Crystal & Space group & Case & Theory & Remark & Result & lab value \\
\hline
wurtzite GeC & P6$_{3}$mc & at 3 GPa & PBEsol & - & CBM effective mass 0.33 mₑ & - \\
hexagonal TaB$_{2}$ & - & +1.8% shear strain between [1-100] and [0001] & PBEsol & - & intrinsic resistivity at 300 K 9.7 μΩ·cm & unstrained TaB2 (P6/mmm): resistivity = 14 μΩ cm (298 K, probably sintered sample) \\
AlFeO$_{2}$ & R$\bar{3}$m & u: 4.4, double counting: following, kelvin: 600 & PBEsol+DMFT at 600 K with U = 4.4 eV & - & relative DMFT spectral weight of the magnetic ions at the poorer gap edge (taken as 0 for no gap or a gap set by a wide band) 0.0 % & - \\
SnPd$_{4}$Mg$_{2}$Si & P4/mmm & - & r2SCAN, from the optical spectrum & - & free-carrier plasma frequency ω$_{p}$ 7.02 eV & - \\
GeO$_{2}$ doped with aluminum (10^15.3 cm⁻³) and fluorine (10^17.8 cm⁻³) and annealed at 950 °C following growth at 1000 °C in 10^0 bar of hydrogen with anion share 1 & - & - & VASP (PBEsol with hybrid band edges) & hydrogen from H2 or its compound with the anion, whichever gives it the lower chemical potential & position of the Fermi level at 300 K 3.77 eV; log10 of the solubility limit in cm⁻³ 14.45; supersaturation of the dopant 0.399 eV & - \\
YbMgC$_{2}$O$_{6}$ & R$\bar{3}$ & - & r2SCAN & - & E$_{f}$ -2.28 eV/atom & - \\
Ge$_{2}$Cl$_{3}$F & Cm & - & r2SCAN+rVV10 with independent particles and HSE06's gap, where absorption reaches 1 per μm & by direct transitions alone, 0.23 eV above the indirect gap & photon energy at which the absorption coefficient reaches 1 μm⁻¹ 2.30 eV & - \\
Au$_{3}$La$_{3}$As$_{4}$ & I$\bar{4}$3d & - & r2SCAN+rVV10 & - & density 9.27 g/cm³; signed distance to the hull of all other phases (positive above) 53 meV/atom; cohesive energy (E$_{coh}$) 4.70 eV/atom & - \\